We ran r2SCAN on ZrPtSi (Pnma) and found that its lowest zone-center optical phonon frequency (negative if imaginary) is 77.14 cm^-1, its average linear CTE at 300 K is 7.841 ×10⁻⁶ K⁻¹, its mode-averaged Grüneisen parameter at T = 300 K is 2.018, its heat capacity at constant pressure (300 K) is 68.67 J/(mol K) and its entropy at 298.15 K is 87.78 J/(mol K). We ran r2SCAN on Ag2Al2Se3S (C2) and found that its average linear CTE at 300 K is 5.460 ×10⁻⁶ K⁻¹, its mode-averaged Grüneisen parameter at T = 300 K is 0.575, its heat capacity at constant pressure (300 K) is 182.96 J/(mol K) and its entropy at 298.15 K is 289.36 J/(mol K). We ran r2SCAN on Hf2Pd4In3 (P-3m1) and found that its ΔE_hull is 93 meV atom⁻¹, its cohesive energy of the solid is 4.62 eV per atom, its density of states at the Fermi energy is 0.49 per eV per atom, its band-structure Sommerfeld coefficient γ_band is 10.44 mJ/(mol K²), its ρ is 11.46 g/cm^3 and its formation energy per atom including spin-orbit coupling is -0.579 eV per atom. When ZnGe2As3 (Cc) is calculated with r2SCAN, the ΔE_hull is 123 meV atom⁻¹, the cohesive energy of the solid is 3.02 eV per atom, the density of states at the Fermi energy is 0.33 per eV per atom, the band-structure Sommerfeld coefficient γ_band is 4.62 mJ/(mol K²) and the ρ is 5.13 g/cm^3. When Cs2LiCrS4 (Fddd) is calculated with r²SCAN+rVV10, the ΔE_hull is 66 meV atom⁻¹, the cohesive energy of the solid is 3.58 eV per atom, the density of states at the Fermi energy is 0.49 per eV per atom, the band-structure Sommerfeld coefficient γ_band is 9.12 mJ/(mol K²) and the ρ is 3.24 g/cm^3. We ran r2SCAN on Ce3NiSi3 (Imm2) and found that its ΔE_hull is 19 meV atom⁻¹, its cohesive energy of the solid is 5.12 eV per atom, its density of states at the Fermi energy is 1.09 per eV per atom, its band-structure Sommerfeld coefficient γ_band is 17.99 mJ/(mol K²) and its ρ is 6.06 g/cm^3. We ran r2SCAN on CaLa3Pd8 (R3m) and found that its ΔE_hull is 25 meV atom⁻¹, its cohesive energy of the solid is 4.69 eV per atom, its density of states at the Fermi energy is 0.45 per eV per atom, its band-structure Sommerfeld coefficient γ_band is 12.6 mJ/(mol K²) and its ρ is 9.19 g/cm^3. We ran r2SCAN on NbO-type WN and found that its C_V at 50 K is 8.0 J/(mol K), its C_V at 100 K is 18.6 J/(mol K), its C_V at 200 K is 30.2 J/(mol K), its C_V at 298 K is 37.4 J/(mol K), its C_V at 600 K is 45.8 J/(mol K) and its C_V at 1000 K is 48.4 J/(mol K).